Calculated properties

We ran r²SCAN+rVV10 shifted to the HSE06 gap on Ca4Sb2Te (space group I-42d) and found that its long-wavelength limit of the optical refractive index n_∞ is 2.93, its high-frequency dielectric constant is 8.57, its optical constant n at 589 nm is 3.66, its optical anisotropy Δn in the long-wavelength limit is 0.027, its birefringence Δn at 589 nm is 0.069 and its direct absorption edge (α = 1 μm⁻¹) is 2.16 eV.
We ran r²SCAN+rVV10 shifted to the HSE06 gap on HgOsCl6 (space group C2/c, monoclinic) and found that its long-wavelength limit of the optical refractive index n_∞ is 2.19, its high-frequency dielectric constant is 4.78, its optical constant n at 589 nm is 2.37, its optical anisotropy Δn in the long-wavelength limit is 0.273, its birefringence Δn at 589 nm is 0.433 and its direct absorption edge (α = 1 μm⁻¹) is 1.89 eV.
We ran r²SCAN shifted to the HSE06 gap with spin–orbit coupling on ScIn2NpO8 (space group Cmmm) and found that its long-wavelength limit of the optical refractive index n_∞ is 2.19, its high-frequency dielectric constant is 4.78, its optical constant n at 589 nm is 2.35, its optical anisotropy Δn in the long-wavelength limit is 0.176, its birefringence Δn at 589 nm is 0.205 and its direct absorption edge (α = 1 μm⁻¹) is 2.27 eV.
We ran r²SCAN shifted to the HSE06 gap on CsAlO2 (space group Fd-3m) and found that its long-wavelength limit of the optical refractive index n_∞ is 1.73, its high-frequency dielectric constant is 3.00, its optical constant n at 589 nm is 1.75, its reciprocal dispersive power is 51, its direct absorption edge (α = 1 μm⁻¹) is 6.77 eV and its computed absorption onset energy minus bandgap is 0.64 eV.
We ran r²SCAN+rVV10 shifted to the HSE06 gap on Ag2SnSe3 (space group Cmc2_1, orthorhombic) and found that its long-wavelength limit of the optical refractive index n_∞ is 3.06, its high-frequency dielectric constant is 9.34, its optical constant n at 589 nm is 2.72, its optical anisotropy Δn in the long-wavelength limit is 0.166, its birefringence Δn at 589 nm is 1.012 and its direct absorption edge (α = 1 μm⁻¹) is 0.71 eV.
We ran r²SCAN+rVV10 shifted to the HSE06 gap on C18H15NO3 (space group P-1) and found that its long-wavelength limit of the optical refractive index n_∞ is 1.84, its high-frequency dielectric constant is 3.38, its optical constant n at 589 nm is 1.92, its optical anisotropy Δn in the long-wavelength limit is 0.489, its birefringence Δn at 589 nm is 0.592 and its reciprocal dispersive power is 13.
We ran r²SCAN+rVV10 shifted to the HSE06 gap on K3Pm2DySe6 (space group C2/m, monoclinic) and found that its long-wavelength limit of the optical refractive index n_∞ is 2.29, its high-frequency dielectric constant is 5.25, its optical constant n at 589 nm is 2.44, its optical anisotropy Δn in the long-wavelength limit is 0.135, its birefringence Δn at 589 nm is 0.188 and its reciprocal dispersive power is 10.
We ran r²SCAN shifted to the HSE06 gap on Ba7Ta3O15 (space group P1, triclinic) and found that its long-wavelength limit of the optical refractive index n_∞ is 2.00, its high-frequency dielectric constant is 3.98, its optical constant n at 589 nm is 2.16, its optical anisotropy Δn in the long-wavelength limit is 0.062, its birefringence Δn at 589 nm is 0.175 and its direct absorption edge (α = 1 μm⁻¹) is 2.13 eV.
We ran r²SCAN shifted to the HSE06 gap on Cu2HfS3 (space group C2/m, monoclinic) and found that its long-wavelength limit of the optical refractive index n_∞ is 2.84, its high-frequency dielectric constant is 8.04, its optical constant n at 589 nm is 3.31, its optical anisotropy Δn in the long-wavelength limit is 0.097, its birefringence Δn at 589 nm is 0.311 and its direct absorption edge (α = 1 μm⁻¹) is 2.01 eV.
When KCu3O(SO4)2Cl (space group Pnma) is calculated with r²SCAN shifted to the HSE06 gap, the long-wavelength limit of the optical refractive index n_∞ is 1.74, the high-frequency dielectric constant is 3.04, the optical constant n at 589 nm is 1.79, the optical anisotropy Δn in the long-wavelength limit is 0.063, the birefringence Δn at 589 nm is 0.065 and the reciprocal dispersive power is 21. When KCu3O(SO4)2Cl (kamchatkite, Pna21) is measured, the refractive index is 1.718 (at 589 nm, middle principal value).
When SrYb(OH)2Br2 (space group P3m1, trigonal) is calculated with r²SCAN shifted to the HSE06 gap, the long-wavelength limit of the optical refractive index n_∞ is 1.79, the high-frequency dielectric constant is 3.20, the optical constant n at 589 nm is 1.86, the optical anisotropy Δn in the long-wavelength limit is 0.015, the birefringence Δn at 589 nm is 0.016 and the direct absorption edge (α = 1 μm⁻¹) is 2.45 eV.
We ran r²SCAN+rVV10 shifted to the HSE06 gap on Ba5As2OSe (space group Cmc21) and found that its long-wavelength limit of the optical refractive index n_∞ is 2.64, its high-frequency dielectric constant is 6.97, its optical constant n at 589 nm is 3.09, its optical anisotropy Δn in the long-wavelength limit is 0.057, its birefringence Δn at 589 nm is 0.242 and its direct absorption edge (α = 1 μm⁻¹) is 1.21 eV.
When RbCuAu2S2 (space group C2/m, monoclinic) is calculated with r²SCAN+rVV10 shifted to the HSE06 gap, the long-wavelength limit of the optical refractive index n_∞ is 2.44, the high-frequency dielectric constant is 5.95, the optical constant n at 589 nm is 2.68, the optical anisotropy Δn in the long-wavelength limit is 0.346, the birefringence Δn at 589 nm is 0.516 and the direct absorption edge (α = 1 μm⁻¹) is 2.59 eV.
We ran r²SCAN+rVV10 shifted to the HSE06 gap on Fr4BrCl3 (space group Cmmm) and found that its long-wavelength limit of the optical refractive index n_∞ is 1.63, its high-frequency dielectric constant is 2.65, its optical constant n at 589 nm is 1.65, its optical anisotropy Δn in the long-wavelength limit is 0.001, its birefringence Δn at 589 nm is 0.001 and its reciprocal dispersive power is 43.
We ran r²SCAN+rVV10 shifted to the HSE06 gap on C3H8N2O (space group P2_1/c, monoclinic) and found that its long-wavelength limit of the optical refractive index n_∞ is 1.57, its high-frequency dielectric constant is 2.47, its optical constant n at 589 nm is 1.59, its optical anisotropy Δn in the long-wavelength limit is 0.084, its birefringence Δn at 589 nm is 0.087 and its reciprocal dispersive power is 56.
We ran r²SCAN+rVV10 shifted to the HSE06 gap on LaInSe2 (space group R-3m, rhombohedral) and found that its long-wavelength limit of the optical refractive index n_∞ is 2.84, its high-frequency dielectric constant is 8.06, its optical constant n at 589 nm is 3.28, its optical anisotropy Δn in the long-wavelength limit is 0.064, its birefringence Δn at 589 nm is 0.208 and its direct absorption edge (α = 1 μm⁻¹) is 2.19 eV.
We ran r²SCAN+rVV10 shifted to the HSE06 gap on Si2O3(OH)2 (space group C2, monoclinic) and found that its long-wavelength limit of the optical refractive index n_∞ is 1.46, its high-frequency dielectric constant is 2.14, its optical constant n at 589 nm is 1.47, its optical anisotropy Δn in the long-wavelength limit is 0.019, its birefringence Δn at 589 nm is 0.019 and its reciprocal dispersive power is 91.
We ran r²SCAN shifted to the HSE06 gap on K4CuMg3F12 (space group Im-3m, cubic) and found that its long-wavelength limit of the optical refractive index n_∞ is 1.40, its high-frequency dielectric constant is 1.96, its optical constant n at 589 nm is 1.40, its reciprocal dispersive power is 140, its direct absorption edge (α = 1 μm⁻¹) is 7.39 eV and its computed absorption onset energy minus bandgap is 2.91 eV.
When Pb2TeS (space group R-3m) is calculated with r²SCAN shifted to the HSE06 gap with spin–orbit coupling, the long-wavelength limit of the optical refractive index n_∞ is 5.12, the high-frequency dielectric constant is 26.2, the optical constant n at 589 nm is 5.33, the optical anisotropy Δn in the long-wavelength limit is 0.164, the birefringence Δn at 589 nm is 0.260 and the direct absorption edge (α = 1 μm⁻¹) is 0.31 eV.
We ran r²SCAN+U shifted to the HSE06 gap on Sr2YMn2GaO7 (space group Ima2, orthorhombic) and found that its long-wavelength limit of the optical refractive index n_∞ is 1.93, its high-frequency dielectric constant is 3.72, its optical constant n at 589 nm is 1.98, its optical anisotropy Δn in the long-wavelength limit is 0.053, its birefringence Δn at 589 nm is 0.063 and its direct absorption edge (α = 1 μm⁻¹) is 3.57 eV.
We ran r²SCAN+U shifted to the HSE06 gap on Fe2Pd(P2O7)2 (space group P2_1/c, monoclinic) and found that its long-wavelength limit of the optical refractive index n_∞ is 1.74, its high-frequency dielectric constant is 3.03, its optical constant n at 589 nm is 1.79, its optical anisotropy Δn in the long-wavelength limit is 0.039, its birefringence Δn at 589 nm is 0.043 and its reciprocal dispersive power is 21.
When Ba2La2MnW2O12 (space group R-3m, rhombohedral) is calculated with r²SCAN+U shifted to the HSE06 gap, the long-wavelength limit of the optical refractive index n_∞ is 2.20, the high-frequency dielectric constant is 4.85, the optical constant n at 589 nm is 2.32, the optical anisotropy Δn in the long-wavelength limit is 0.085, the birefringence Δn at 589 nm is 0.137 and the direct absorption edge (α = 1 μm⁻¹) is 2.62 eV.
When C8H4N4S2 (space group P2_1/c, monoclinic) is calculated with r²SCAN+rVV10 shifted to the HSE06 gap, the long-wavelength limit of the optical refractive index n_∞ is 2.02, the high-frequency dielectric constant is 4.08, the optical constant n at 589 nm is 2.14, the optical anisotropy Δn in the long-wavelength limit is 0.506, the birefringence Δn at 589 nm is 0.617 and the direct absorption edge (α = 1 μm⁻¹) is 2.92 eV.
When Li2DySbS4 (space group P2/m, monoclinic) is calculated with r²SCAN shifted to the HSE06 gap, the long-wavelength limit of the optical refractive index n_∞ is 2.79, the high-frequency dielectric constant is 7.79, the optical constant n at 589 nm is 3.11, the optical anisotropy Δn in the long-wavelength limit is 0.193, the birefringence Δn at 589 nm is 0.293 and the direct absorption edge (α = 1 μm⁻¹) is 2.50 eV.